First-principles data

MgGeF6 in R-3 by r2SCAN+rVV10 => total spin moment 0.00 μB per formula unit
Au2V in Cmcm by r²SCAN => magnetic moment 0.00 μB/formula unit
LiCaWF8 in I-4 by r2SCAN+U (remark: the magnetic order is undecided) => total magnetic moment 1.00 μB per formula unit
FeGaU in P-62m by r²SCAN (remark: doubtful) => total magnetization per formula unit 0.51 Bohr magnetons
PtSb4Sc4 in P-43m by r²SCAN => total magnetic moment 0.00 μB per formula unit
IrNi2RuSi2 in P4mm by TPSS (remark: another spin order may be lower) => total magnetic moment 0.69 μB per formula unit
AsBeTi in I4/mmm by r²SCAN => net moment 0.00 μB/formula unit
GaN4NaSi2 in I-4 by r2SCAN+rVV10 => total magnetic moment 0.00 μB per formula unit
Co2Ru in C2/m by PBEsol (remark: another spin order may be lower) => magnetic moment 2.44 μB/formula unit
calcite BLuO3 in R-3c by r²SCAN => net magnetic moment 0.00 μB/formula unit
TlAuS in Imma by r2SCAN+rVV10 => total spin moment per formula unit 0.00 μB
Cl4Cs2O2Pu in C2/m by PBEsol => magnetic moment per formula unit 2.00 μB
IrNiO4 in Cmmm by r2SCAN+U => magnetic moment 0.00 μB per formula unit
C2CuN2Se2 in C2/m by HSE06+D3(BJ) (remark: another spin order may be lower) => net magnetic moment 1.00 μB per formula unit
Mn3B4 in Immm by revPBE => total magnetic moment 2.19 μB per formula unit
As2BaMoO8 in C2/m by MS2 (remark: other calculations of this phase find no net moment) => total spin moment 2.00 μB/formula unit
ReS4W in P-6m2 by r²SCAN (remark: another spin order may be lower) => total magnetic moment 0.91 μB per formula unit
TaI3Br in C2/m by HSE06 => net moment per formula unit 0.00 μB
InNSc2 in Cmcm by r²SCAN (remark: the magnetic order is undecided) => total spin moment per formula unit 0.54 μB
Mn2Ni3Pd3 in Pmmm by PBEsol => total magnetic moment 9.57 μB per formula unit
CsCl-type CoZr by HSE06+D3 => total spin moment per formula unit 0.99 μB
GeO4Sr2 in P2_1/c by r2SCANh => magnetic moment per formula unit 0.00 μB
Mn3O6W in R-3 by r2SCAN+U (remark: the magnetic order is undecided) => total magnetization per formula unit 5.0 Bohr magnetons
CdTe in P6_422 by r2SCAN+rVV10 => total magnetic moment 0.00 μB/formula unit